| Crystal | Symmetry | Case | Theory | Remark | Result |
|---|---|---|---|---|---|
| Cr2MoZn12 | I4/m | on the lattice of Cr2MoAu12 | GGA-PBEsol | - | spin polarization near EF -11.37 %; largest single-site spin moment (m_max) 3.519 μB |
| Ti₂Mo₂CN₃ | P6₃/mmc, #194 | spin-orbit: if heavy | r2SCAN with the coupling to phonons | - | γ (r2SCAN, with SOC correction if any) 8.75 mJ/(mol K²) |
| barium nickel copper arsenide Ba₂NiCuAs₂ | P6̄m2, #187 | - | r²SCAN | - | D(E) averaged from about 0.2 eV below to about 0.2 eV above EF 0.515 states/eV per atom; unscreened plasma energy averaged over polarisation directions 2.922 eV; ħω_p,ab 3.576 eV; product of resistivity and electron mean free path, averaged over directions 31.49 10⁻¹⁶ Ω m²; basal-plane ρλ 21.03 10⁻¹⁶ Ω m² |
| intermetallic ScMgRhSn | F4̄3m, #216 | - | GGA-PBEsol | - | magnetic moment per atom 0.00 μB/atom |
| P42/mnm MgF2(100) on Fd-3m C(110) | - | - | r2SCAN+rVV10 | - | interface separation energy 0.234 J m-2; shortest nearest-neighbour distance across the interface 2.80 angstrom |
| Zn4Si2O7(OH)2·H2O | Imm2 | - | r²SCAN | - | effective mass of electrons 0.43 mₑ |
| intermetallic Hf₄ReMnIr₂ | R3̄m, #166 | (011̄5) facet, ISPIN = 1 | r²SCAN | - | E_surf 2.83 J m-2 |
| intermetallic LaAl₃ | P6₃/mmc, #194 | - | r²SCAN | - | reflectance (λ = 450 nm) 63 %; reflectance (λ = 550 nm) 63 %; reflectance (λ = 633 nm) 66 %; reflectance (λ = 650 nm) 67 % |
| AlB2As3 | I-4m2 | at 5 GPa | GGA-PBEsol | - | lowest zone-center optical phonon frequency (negative if imaginary) 91.49 cm-1; κ_lat ⊥ c at 300 K 97.60 W/(m·K) |
| intermetallic NbCuGa | P2₁/m, #11 | - | r²SCAN | - | average Bader volume of Nb 16.3 Å3; average Bader volume of Cu 13.0 Å3; average Bader volume of Ga 15.4 Å3 |
| cesium cadmium bromide Cs₃CdBr₅ | I4/mcm, #140 | - | r2SCAN+rVV10 | - | F_vib including zero-point energy at 50 K 11 meV atom⁻¹; F_vib including zero-point energy at 100 K -1 meV atom⁻¹; F_vib including zero-point energy at 200 K -40 meV atom⁻¹; F_vib including zero-point energy at 298 K -92 meV atom⁻¹; F_vib including zero-point energy at 600 K -294 meV atom⁻¹; F_vib including zero-point energy at 1000 K -623 meV atom⁻¹ |
| AlB₁₂C₂ | Cm, #8 | - | r2SCAN and HSE06 | signs depend on the cell's orientation | piezoelectric tensor component e11 -0.73 C/m²; piezoelectric tensor component e12 0.57 C/m²; piezoelectric tensor component e13 0.50 C/m²; piezoelectric tensor component e15 -0.60 C/m²; piezoelectric tensor component e24 0.11 C/m²; piezoelectric tensor component e26 -0.45 C/m² |
| ruthenium gallium germanide Ru₆Ga₅Ge | Cmmm, #65 | - | r²SCAN | - | bulk modulus B 227 GPa |
| cesium rubidium tin oxide CsRbSn₂O₃ | R3̄m, #166 | - | r²SCAN | - | median optical transition energy 5.102 eV |
| intermetallic La₄RuSn₂ | C2/m, #12 | - | r²SCAN | - | Re(ε) at 633 nm 4.2; ε2 at 633 nm 19 |
| intermetallic Ni₃Fe | P4/nmm, #129 | (100) facet, 6.1 Å thick film | r2SCAN+rVV10 | doubtful: it includes the strain energy of another functional's geometry | E_surf 2.83 J m-2 |